Calculated properties

compound, space group, theory, result
PbPt, "P6₃/mmc, hexagonal", MACE-MPA-0 (machine-learned potential), volume of the conventional unit cell (4 atoms) 92.15 Å³
RhOsGdSi₂, "I4̄m2, tetragonal", r2SCAN, volume of the conventional unit cell 166.7 Å³; number of atoms in the cell 10
C₁₁H₂₄Cl₆Ga₂Te₂, "P1̄, triclinic", HSE06+D3, volume of the conventional unit cell (Z = 2) 1202 Å³
AuHf₂, "I4/mmm, tetragonal", PET-OMat-S (machine-learned potential), volume of the conventional unit cell (6 atoms) 123.3 Å³